First-principles data

At the PBEsol, with faces that a learned potential relaxed and DFT didn't level, triclinic Ba1 Bi1 O3 in P-1 shows an E_f (5 nm NP, from slabs relaxed by MLIP, not DFT) of -1.717 eV atom⁻¹.